[DFT (PBEsol)] BaSrSe4Te2 (P-4), 1 + 1 superlattice: formation energy per atom = -1.06 eV atom⁻¹
[r2SCANh] 3R-CuScO₂: formation energy per atom = -2.64 eV atom⁻¹
[r2SCAN+rVV10] RaP₃ (C2/m): formation energy per atom = -0.79 eV atom⁻¹
[DFT (r2SCAN)] V₅RuSi₂ (P-4m2): formation energy per atom = -0.63 eV atom⁻¹